- AlCo4Zr in F-43m: r2SCAN net moment 5.37 μB/formula unit
- Co2Cs2I17La10 in C2/m: r2SCAN+rVV10 net moment 0.00 μB/formula unit
- CuF2I2Tl2 in P-1: r2SCAN+rVV10 net moment 0.00 μB/formula unit
- LiMo3O12V in P1: r2SCAN+rVV10 net moment 0.00 μB/formula unit
- Fe2Mn4PbSi in P-4m2: PBEsol (remark: doubtful; another spin order may be lower) net moment 4.07 μB/formula unit
- Li2P2Pt in P4/mbm: r2SCAN net moment 0.00 μB/formula unit
- Bi2O6RuV in P4/mmm: vdW-DF-C09 (remark: another spin order may be lower) net moment 0.58 μB/formula unit
- Sc4Re5Al3 in P-6m2: r2SCAN (remark: the magnetic order is undecided) net moment 1.09 μB/formula unit
- As6KTe2Th3Y4 in R-3m: r2SCAN net moment 0.00 μB/formula unit
- As4BeGeMnSi in I-4: PBEsol (remark: another spin order may be lower) net moment 4.82 μB/formula unit
- Ge3(BO3)N3 in P63/m: r2SCAN net moment 0.00 μB/formula unit
- Ca2Pt in P-62m: r2SCAN net moment 0.00 μB/formula unit
- Fe2Pd5Pt2 in C2/m: r2SCAN net moment 8.95 μB/formula unit
- FeIr6O36Sc17 in P1: r2SCAN (remark: the magnetic order is undecided) net moment 5.00 μB/formula unit
- Al5Cr2V2 in Immm: optPBE-vdW (remark: another spin order may be lower) net moment 1.73 μB/formula unit
- Ba2MoTcO6 in I4/mmm: r2SCAN (remark: the magnetic order is undecided) net moment 1.0 μB/formula unit
- SnSi5 in Imm2: r2SCAN net moment 0.00 μB/formula unit
- LaNiF6 in P-1: r2SCAN+U net moment 0.00 μB/formula unit
- MoF3 in R-3c: r2SCANh net moment 0.00 μB/formula unit
- AsCaLi in Pnma: r2SCAN net moment 0.00 μB/formula unit
- 1T-CrTe2 in P-3m1: LDA net moment 2.43 μB/formula unit
- AgNi3 in Pm-3m: SCAN (remark: another spin order may be lower) net moment 1.91 μB/formula unit
- Gd2InGe2 in P4/mbm: r2SCAN net moment 0.00 μB/formula unit
- Ge11Si5O32 in Cmmm: r2SCAN net moment 0.00 μB/formula unit